According to r2SCAN, ordered Hf0.5Zr0.5O2 (space group Cmmm, orthorhombic) has a volume of the unit cell (12 atoms) of 151.7 Å³.

According to r2SCAN, orthorhombic K2SiN2 (space group Ibam, orthorhombic) has a volume of the conventional unit cell of 329.4 Å³ and a number of atoms in the cell of 20.

At the r2SCAN+rVV10 level, tetragonal Cu2AlBS4 (space group I-4, tetragonal) shows a unit cell volume of 255.7 Å³ and a number of formula units Z of 2.

At the r2SCAN level, monoclinic barium orthotellurate (Ba3TeO6) (space group P21/c, monoclinic) shows a unit cell volume (40 atoms) of 661.6 Å³.

At the PBEsol level, orthorhombic Mo2Ag3Co3 (space group Amm2, orthorhombic) shows a unit cell volume of 223.9 Å³, a number of formula units Z of 2 and a volume per atom of 14.00 Å³.

At the PBE+D3(BJ) level, YTaSe2S4 (space group Pm) shows a cell volume V (8 atoms) of 170.0 Å³.

At the r2SCAN+rVV10 level, BiIn3Te2 (space group I4/mmm) shows a cell volume of 358.3 Å³, a number of formula units Z of 2 and a volume per atom of 29.86 Å³.

At the MACE-MPA-0 (machine-learned potential) level, orthorhombic SrPbO2 (space group Pma2, orthorhombic) shows a unit cell volume of 148.1 Å³ and a number of atoms in the cell of 8.

According to PET-OMat-S+D3(BJ) (machine-learned potential), tetragonal Cd4TeSe2S (space group P-42m, tetragonal) has a volume of the unit cell of 233.7 Å³ and a number of atoms in the cell of 8.

At the r2SCAN level, tetragonal Ba4Fe4O11 (space group I4/mmm, tetragonal) shows a unit cell volume (38 atoms) of 501.6 Å³.

At the r2SCAN level, monoclinic Co2CuPtRu2Si6 (space group Pm, monoclinic) shows a volume of the conventional unit cell of 167.3 Å³ and a number of formula units Z of 1.

At the MACE-MPA-0 (machine-learned potential) level, monoclinic Nb2HfO6 (space group C2/c, monoclinic) shows a cell volume of 450.6 Å³ and a number of formula units Z of 4.

At the r2SCAN+U level, monoclinic Tl2NiPtO6 (space group C2/m, monoclinic) shows a unit cell volume (Z = 2) of 236.2 Å³.

According to r2SCAN, rhombohedral CsRb2Ag3P2 (space group R-3m, rhombohedral) has a unit cell volume (hexagonal axes, Z = 3) of 707.3 Å³.

At the r2SCAN+rVV10 level, orthorhombic Ga3P4 (space group Pmn21, orthorhombic) shows a cell volume V of 1104 Å³ and a number of formula units Z of 8.

At the HSE06 level, tetragonal Ag2CuSn2 (space group I4/mmm, tetragonal) shows a volume of the conventional unit cell (Z = 2) of 203.6 Å³.